At the r2SCAN+D4 level, NiSO₄·H₂O (C2/c) shows a unit cell volume (Z = 4) of 336.6 Å³.

At the DFT-r2SCAN level, Mn₄SnSb₃ (P6̄m2) shows a unit cell volume of 171.4 Å³ and a number of formula units Z of 1.

According to AM05, Sr₄SbAs (P4/mmm) has a unit cell volume (6 atoms) of 209.9 Å³ and a volume per atom of 34.98 Å³.

At the DFT-r2SCAN level, LaYTaNbO₈ (C2) shows a unit cell volume of 313.7 Å³, a number of atoms in the cell of 24 and a volume per atom of 13.07 Å³.

At the DFT-HSE06 level, Cr₂GeO₅ (Cmcm) shows a unit cell volume of 341.1 Å³ and a number of formula units Z of 4.

At the DFT-r2SCAN level, Cd₅STe₄ (Imm2) shows a unit cell volume of 660.5 Å³ and a number of formula units Z of 2.

According to DFT-PBEsol, CsRbV₂N₄ (F4̄3m) has a unit cell volume (32 atoms) of 561.6 Å³.

At the SevenNet-l3i5+D3(BJ) (machine-learned potential) level, BiSb₃Se₆ (R3m) shows a unit cell volume (hexagonal axes, 30 atoms) of 793.4 Å³.

According to DFT (LDA), PbF₂ (Fm3̄m) has a unit cell volume of 195.7 Å³, a number of formula units Z of 4 and a volume per atom of 16.31 Å³.

At the DFT-r2SCAN level, In2B2P3Sb (R3m) shows a unit cell volume (hexagonal axes, Z = 3) of 484.2 Å³.

At the WC level, SrAg₂Y (Fm3̄m) shows a unit cell volume (Z = 4) of 399.8 Å³.

At the DFT-r2SCAN level, TiNi₄Si (Cmmm) shows a unit cell volume of 142.9 Å³, a number of formula units Z of 2 and a volume per atom of 11.91 Å³.

According to DFT-r2SCAN, ZnGa₃ (Pm3̄m) has a unit cell volume (4 atoms) of 67.60 Å³ and a volume per atom of 16.90 Å³.

At the DFT-HSE06 level, Ag₄Cu (Fmmm) shows a unit cell volume (20 atoms) of 332.3 Å³.

According to PET-MAD-S 1.6+D3(BJ) (machine-learned potential), Sb₂Se₂Te (R3̄m) has a unit cell volume (hexagonal axes, 15 atoms) of 431.4 Å³.

At the r2SCAN+rVV10 level, RbAlTe₂ (I4̄m2) shows a unit cell volume (Z = 2) of 272.9 Å³ and a volume per atom of 34.11 Å³.

According to DFT-r2SCAN, hexagonal Gd(OH)₃ has a unit cell volume (14 atoms) of 125.6 Å³.

At the DFT-r2SCAN level, Y₄TiP₅ (I4/m) shows a unit cell volume of 425.5 Å³ and a number of formula units Z of 2.

At the DFT-PBE level, BaCrO2 (P4/mmm) shows a unit cell volume (4 atoms) of 62.99 Å³ and a volume per atom of 15.75 Å³.

According to DFT-r2SCAN, ZrSnO4 (Cmmm) has a unit cell volume of 150.4 Å³ and a number of formula units Z of 2.

At the PET-OMat-S (machine-learned potential) level, Ti₂CrCN₂ (P3̄m1) shows a unit cell volume (Z = 1) of 57.02 Å³.

According to DFT-PBE, Ag₃P₁₁ (Cm) has a unit cell volume (28 atoms) of 585.5 Å³.

According to MACE-MPA-0 (machine-learned potential), PdIn (Pm-3m) has a unit cell volume (2 atoms) of 35.67 Å³.

According to PET-OMAD-S (machine-learned potential), Tl₂Te (Cmcm) has a unit cell volume of 414.3 Å³ and a number of formula units Z of 4.

At the DFT-HSE06 level, Mg₂Cd₂SSe₂Te (Amm2) shows a unit cell volume of 452.3 Å³ and a number of atoms in the cell of 16.

According to DFT-r2SCAN, YSc₆Se₈ (Fm3̄m) has a unit cell volume (60 atoms) of 1309 Å³.

According to r2SCAN+rVV10, BaTe2O6 (Cmcm) has a unit cell volume of 521.3 Å³ and a number of atoms in the cell of 36.

At the SevenNet-l3i5 (machine-learned potential) level, InGaAsBi (P3m1) shows a unit cell volume (4 atoms) of 127.8 Å³.

At the DFT-PBEsol level, Hf₂CrSi₂ (C2/m) shows a unit cell volume of 316.0 Å³ and a number of atoms in the cell of 20.

At the DFT-r2SCAN level, NaZnSb (Pnma) shows a unit cell volume (12 atoms) of 280.4 Å³ and a volume per atom of 23.37 Å³.

According to DFT-PBE, InAlAsSb (P2221) has a unit cell volume (8 atoms) of 237.2 Å³.

According to DFT-r2SCAN, Ta₇Nb₂Au₄C₆ (P2/m) has a unit cell volume of 527.8 Å³, a number of formula units Z of 2 and a volume per atom of 13.89 Å³.